DFT results

1. KBa<sub>4</sub>Bi<sub>3</sub>O (space group I4/mcm, no. 140): r²SCAN+rVV10 and r²SCAN strongest infrared line 266 cm-1, strongest infrared line's intensity 1234 km/mol, total infrared intensity 2946 km/mol, highest polar longitudinal frequency 320 cm-1